Simulation summary

Task: estimate the r2SCAN+rVV10 result for AuBi (Fm-3m, #225).
Answer: wavelength at the reflectance minimum 710 nm and dip reflectivity R_dip 74 %

Task: estimate the r2SCAN result for BiPdTi (I4/mmm, #139).
Answer: wavelength at the reflectance minimum 480 nm and dip reflectivity R_dip 46 %

Task: estimate the r2SCAN result for BaInPt4 (F-43m, #216).
Answer: wavelength at the reflectance minimum 490 nm and dip reflectivity R_dip 55 %

Q: What does r2SCAN give for AlCo3Y2 (P6_3/mmc, #194)?
A: The wavelength at the reflectance minimum is 480 nm and the dip reflectivity R_dip is 53 %.